Calculations on a (11-20) slab of MgPbSnSe3 (#156) (4.1 Å thick layer) with r²SCAN yield a surface ionization energy of 5.26 eV.

With r2SCAN+SOC, we obtain for a (100) slab of KPdH (#63) (8.2 Å thick layer) a surface ionization energy of 3.22 eV.

With HSE06, we obtain for a (110) slab of Mn2In2O7 (#227) (terminated by half a layer of MnIn over 2 O, from the bulk band edges) a surface ionization energy of 6.83 eV.

Calculations on a (101) slab of Zn2GeTe4 (#121) (21.3 Å thick layer) with HSEsol yield a surface ionization energy of 5.69 eV.

With r²SCAN, we obtain for a (105) slab of Ba4Hf3O10 (#139) (terminated by half a layer of Ba2O over O, from the bulk band edges) a surface ionization energy of 4.37 eV.

Calculations on a 2D sheet of AgP2BiSe6 with AM05 yield an ionization energy of 5.40 eV.

Calculations on a 2D sheet of SnS2 with MS2 yield an ionization energy of 7.06 eV.

With HSE06, we obtain for a (001) slab of Sr2Cu2ZnO2S2 (#139) (terminated by half a layer of Cu over S, from the bulk band edges) a surface ionization energy of 4.77 eV.

Calculations on a (010) slab of Zn2BeS3 (#9) with r2SCAN+rVV10 yield a surface ionization energy of 6.50 eV.

With r²SCAN, we obtain for a (331) slab of cubic Rb2TiF6 (#225) (terminated by 2 F over RbF, from the bulk band edges) a surface ionization energy of 9.03 eV.

With r²SCAN, we obtain for a (110) slab of Cu2InGaSe4 (#82) (terminated by Se over CuGa, from the bulk band edges) a surface ionization energy of 5.09 eV.

With r2SCAN+rVV10, we obtain for a (0001) slab of HfNCl (#166) (terminated by Cl over Hf, from the bulk band edges) a surface ionization energy of 6.77 eV.

Calculations on a (01-12) slab of CrWF6 (#148) (terminated by F over 2 F, from the bulk band edges) with r2SCAN+U yield a surface ionization energy of 6.47 eV.

In experiments on SiC (cubic, F-43m), the surface ionisation energy is 7 eV (photoemission threshold). With r²SCAN, we obtain for the (10-10) surface of 10H-SiC (P3m1) (ending in SiC (out of Si3C3) over Si3C3, from the bulk band edges) a surface ionization energy of 5.91 eV.

With HSE06, we obtain for a (100) slab of gamma-Bi2MoO6 (terminated by O (out of 3 O) over 2 O (out of 3 O) and O, from the bulk band edges) a surface ionization energy of 7.82 eV.

With HSE06, we obtain for the (010) surface of LiAuP2 (C2/m) (4.8 Å film) a surface ionization energy of 4.96 eV.